Calculated properties

We ran PBE+D3(BJ) on PtSn2Nb2S10 (Cm) and found that its conventional cell volume is 629.6 Å³ and its number of atoms in the cell is 30.
We ran PBEsol on InAlGaP$_3$ (#9) and found that its conventional cell volume is 523.9 Å³ and its number of atoms in the cell is 24.
When SnO2 (P6222) is calculated with PBEsol, the volume of the unit cell (Z = 3) is 204.1 Å³.
When Ag2GaSe3 (Cc) is calculated with r2SCAN+rVV10, the cell volume is 595.0 Å³, the number of atoms in the cell is 24 and the volume per atom is 24.79 Å³.
We ran optB88-vdW on AlB$_5$N$_6$ (#38) and found that its unit-cell volume (Z = 2) is 239.0 Å³.
When Ti2SnO6 (C2) is calculated with PBEsol, the unit cell volume is 335.1 Å³, the number of atoms in the cell is 18 and the volume per atom is 18.61 Å³.
When SrCoO$_2$ (#152) is calculated with rigid-ion Morse (force field), the volume of the unit cell is 187.7 Å³, the number of atoms in the cell is 12 and the volume per atom is 15.64 Å³.
We ran r²SCAN on KMg3Ga8 (P3m1) and found that its unit cell volume is 237.5 Å³, its number of formula units Z is 1 and its volume per atom is 19.79 Å³.
When delta1-molybdenum mononitride is calculated with PBEsol, the unit-cell volume (Z = 1) is 19.83 Å³ and the volume per atom is 9.916 Å³.
We ran HSE06 on NbVFe (#74) and found that its unit-cell volume is 162.6 Å³ and its number of atoms in the cell is 12.
We ran r²SCAN on V$_5$Co (#65) and found that its volume of the unit cell (12 atoms) is 152.4 Å³.
When Ti$_2$TaC$_3$ (#71) is calculated with HSE06, the volume of the conventional unit cell is 124.1 Å³, the number of formula units Z is 2 and the volume per atom is 10.34 Å³.